First-principles data

## Sr2TiRuO6 [I4/m], neutral vacant oxygen site (Vac_O) (site 2 of 2), 30-atom simulation cell, with respect to the elemental phases
PBE results
formation energy E_f: 4.06 eV